Computed values

Ca2MgCu (space group #63) was studied in r²SCAN, where its mean Bader basin volume (Ca) equals 17.8 Å³, its mean Bader basin volume (Mg) equals 31.0 Å³ and its mean Bader basin volume (Cu) equals 41.5 Å³.

Within r²SCAN+rVV10, C13H9ClN2O2S (space group #2) is found to have a mean Bader basin volume (C) of 10.4 Å³, a mean Bader basin volume (H) of 5.8 Å³, a mean Bader basin volume (O) of 18.5 Å³, a mean Bader basin volume (N) of 15.3 Å³, a mean Bader basin volume (S) of 5.8 Å³ and a mean Bader basin volume (Cl) of 29.7 Å³.